First-principles data

1. LaY₃S₆ (space group P2₁/m, monoclinic): hybrid DFT (HSE06) high-frequency dielectric constant 5.88, refractive index (RI) 2.42, birefringence 0.041, optical reflectivity at photon energies below E_g 0.173, high-frequency polarizability α_∞ 35.7 Å³ per formula unit
2. Ba2Bi2O5 (space group P21/c): DFT (r2SCAN) high-frequency dielectric constant 4.76, ε_0 − ε_∞ 32.0, refractive index (RI) 2.18, birefringence 0.186, optical reflectivity at photon energies below E_g 0.138, high-frequency polarizability α_∞ 22.5 Å³ per formula unit